Simulation summary

Formula, Space group, Case, Functional, Remark, Result
PuVCl6, "C2/m, #12", -, r²SCAN+U+rVV10, -, volume 25.9 Å3/atom
Na2InAsIBr5, "P1, #1", -, PET-MAD-S 1.6 (machine-learned potential), -, lowest zone-center optical phonon frequency (negative if imaginary) 30.38 cm⁻¹
CaRhGe3, "Cmmm, #65", -, r2SCAN, -, Ca 3d contribution to N(EF) in states per eV per Ca atom 0.27; Rh 4d contribution to N(EF) in states per eV per Rh atom 0.56; Ge 4s contribution to N(EF) in states per eV per Ge atom 0.041; Ge 4p contribution to N(EF) in states per eV per Ge atom 0.32
Tl2MgBr8, C2/c, -, r²SCAN+rVV10, -, calculated Eg (direct) 1.62 eV; calculated band gap with SOC 1.54 eV
La2ScPt3Si4, "P-4m2, #115", "neutral La vacancy, 30-atom supercell, referenced to the pure elements", HSE06, doubtful: it includes the strain energy of another functional's geometry, formation energy E_f 5.40 eV
Ni3Pd2Pt3, "C2/m, #12", -, r2SCAN, -, calculated band gap with SOC 0.00 eV
SrTcO3, "Imma, #74", "neutral H at an interstitial site, supercell of 30 atoms", TASK, -, D(E) averaged from about 0.4 eV below to about 0.4 eV above EF 0.548 states/eV per atom
Co2IrAl4, "R-3m, #166", -, r2SCAN, -, Co-site Vzz 0.62 ×10²¹ V/m²; abs(CQ) for Co 6.27 MHz; Co NQR frequency ν_NQR (highest line) 1.31 MHz